First-principles data

Compound; Symmetry; Method; Result
ordered YIn0.25Ga0.75; Pmm2, no. 25; DFT-r2SCAN; "magnetisation 0.057 T; spin polarisation at Fermi level 39 %"
Mn1 Na3 S6 Y2; C2/m, no. 12; DFT-r2SCAN; magnetisation 0.18 T